- tetragonal NiRh₄Ti₃ in P4/mmm: PET-OMat-S (machine-learned potential) formation energy per atom -0.63 eV per atom
- monoclinic Sb₂STe₂ in P2/m, 2D slab, thickness 1 layer: r²SCAN+D3(BJ) (remark: doubtful: differences from other cells or methods may come from unequal k-meshes, smearings or other settings) energy of cleavage 0.31 J/m²
- hexagonal Al₆PtSi₂ in P6̄2m: r²SCAN real relative permittivity (n² − k²) at 633 nm 11, imaginary dielectric function ε2(633 nm) 46
- tetragonal Ga₇AuCa₂ (1 0 0) surface in P4mm, CaGa₄-terminated, with CaAuGa₃ beneath: r²SCAN workfunction 3.92 eV
- orthorhombic InAu₂Ba₂ in Cmmm: r²SCAN In quadrupolar coupling constant CQ (absolute value) 84.8 MHz, highest-frequency In NQR line 13.0 MHz
- monoclinic Sn₃AgNi₃ (0 1 0) surface in Cm, film thickness 6.1 Å: r²SCAN mean NN distance 2.530 Å, slab thickness between the outermost nuclei 4.274 Å, closest atom–atom distance 2.469 Å
- orthorhombic ordered Sr₁.₅Ca₁.₅Ag₂ in Amm2: r²SCAN bare intraband plasma frequency ħω_p 3.03 eV, minimum principal-axis bare plasma energy ħω_p,min 2.89 eV, position of the lowest plasmon resonance 4.47 eV, transparency bandwidth above the plasmon resonance 0.00 eV, plasmonic figure of merit −ε′/ε″ at 633 nm 1.4, solar absorptance of an opaque sample 29 %
- CaYO(BO3) in Pnma: HSE06 calculated smallest direct gap 6.06 eV, calculated Eg (with SOC) 6.06 eV
- SrGe4O9 in P321: r²SCAN band gap pressure coefficient 60.5 meV/GPa, calculated change in band gap per unit volumetric strain -5.97 eV, calculated rate of change of the minimum vertical gap with the natural logarithm of volume -6.14 eV, incompressibility K 98.8 GPa
- monoclinic Pt₂Ni₇Co₂ in C2/m: r²SCAN DOS(EF) 1.06 per eV per atom
- tetragonal Zn₇IrCa₂ in P4̄m2: r²SCAN formation energy per atom -0.28 eV per atom
- BaMg3SnN4 in Cm: PBEsol GH 59.82 GPa, E_Hill 150.4 GPa, Voigt-Reuss-Hill Poisson ratio ν_VRH 0.257, polycrystalline P-wave velocity 6.122 km s⁻¹, aggregate shear-wave velocity VS 3.501 km s⁻¹